First-principles data

formula & space group & functional & result \\
\hline
TiTaCo2Si2 & Pmn21 & MACE-MPA-0 (machine-learned potential) & unit-cell volume (Z = 2) 158.7 Å³; volume per atom 13.22 Å³ \\
teepleite (Na$_{2}$H$_{4}$BO$_{4}$Cl) & - & DFT-r2SCAN & unit-cell volume 247.7 Å³; number of atoms in the cell 24; volume per atom 10.32 Å³ \\
Fe$_{11}$O$_{16}$ & No. 5 & r2SCAN+U & unit cell volume 597.8 Å³; number of atoms in the cell 54 \\
Ca$_{3}$InO & No. 221 & DFT (LDA) & unit cell volume 107.4 Å³; number of atoms in the cell 5 \\
hexagonal Ti$_{5}$Si$_{3}$ & - & DFT-r2SCAN & unit cell volume 245.3 Å³; number of atoms in the cell 16; volume per atom 15.33 Å³ \\
Sr$_{2}$ZrTiO$_{6}$ & No. 225 & DFT (LDA) & cell volume V 504.2 Å³; number of formula units Z 4; volume per atom 12.61 Å³ \\
cubic LaAlO$_{3}$ & No. 221 & DFT-PBEsol & unit cell volume 53.81 Å³; number of formula units Z 1 \\
xenotime-type LuPO$_{4}$ & - & DFT-HSE06 & cell volume 277.7 Å³; number of atoms in the cell 24 \\
LiGaCl$_{4}$ & No. 82 & DFT-HSE06 & cell volume 351.9 Å³; number of formula units Z 2 \\
Fe$_{2}$VSn & No. 225 & DFT-HSE06 & unit cell volume 228.0 Å³; number of atoms in the cell 16 \\
Rb$_{2}$CdSnCl$_{6}$ & No. 148 & DFT-PBEsol & unit-cell volume (hexagonal axes, 30 atoms) 888.4 Å³ \\
CaEr$_{2}$S$_{3}$ & No. 164 & DFT-PBEsol & volume of the conventional unit cell (6 atoms) 126.5 Å³; volume per atom 21.09 Å³ \\
InBPSb & P3m1 & SCAN & conventional cell volume (4 atoms) 86.20 Å³; volume per atom 21.55 Å³ \\
Eu$_{2}$Pt$_{2}$O$_{7}$ pyrochlore & - & DFT-r2SCAN & unit-cell volume 1094 Å³; number of atoms in the cell 88 \\
SnGeO$_{2}$Se$_{2}$ & No. 65 & DFT (LDA) & unit cell volume 206.8 Å³; number of atoms in the cell 12 \\
MnRuIr$_{3}$ & No. 12 & DFT-r2SCAN & unit cell volume (Z = 4) 278.0 Å³ \\
InGaSeS & P-3m1 & r2SCAN+rVV10 & unit cell volume 204.1 Å³; number of formula units Z 2 \\
Mg$_{7}$NiO$_{8}$ & No. 123 & DFT-HSE06 & conventional cell volume (Z = 1) 147.8 Å³ \\
Th$_{8}$MgC$_{5}$ & No. 12 & DFT-r2SCAN & cell volume (Z = 2) 653.0 Å³ \\
Hf$_{4}$CrNi$_{3}$As$_{4}$ & No. 6 & DFT-r2SCAN & conventional cell volume 183.4 Å³; number of atoms in the cell 12 \\
Hf$_{3}$PbO & No. 63 & SevenNet-0 (machine-learned potential) & volume of the conventional unit cell 366.3 Å³; number of atoms in the cell 20 \\
Ga$_{3}$AlN$_{3}$As & No. 156 & DFT-PBE & volume of the unit cell (Z = 1) 113.2 Å³; volume per atom 14.15 Å³ \\
Y$_{3}$AgAl$_{3}$Si$_{2}$ & No. 189 & MS-PBEl & volume of the conventional unit cell (Z = 1) 179.9 Å³ \\
Ta$_{5}$NbC$_{3}$Se$_{6}$ & No. 8 & HSE06+D3(BJ) & unit-cell volume 485.9 Å³; number of atoms in the cell 30; volume per atom 16.20 Å³ \\